Sr$_4$TeSe$_3$ (R$\bar{3}$m) was studied in DFT (PBEsol), where its cell volume (hexagonal axes) equals 749.4 Å³ and its number of formula units Z equals 3.
Zr$_2$P (P4/nmm) was studied in DFT (PBEsol), where its cell volume equals 108.2 Å³ and its number of formula units Z equals 2.
RhZr$_2$Ge (P2$_1$/m) was studied in DFT (PBEsol), where its cell volume (8 atoms) equals 147.1 Å³.
Cu$_2$YLaO$_4$ (P$\bar{3}$m1) was studied in SevenNet-l3i5+D3(BJ) (machine-learned potential), where its cell volume equals 133.7 Å³ and its number of formula units Z equals 1.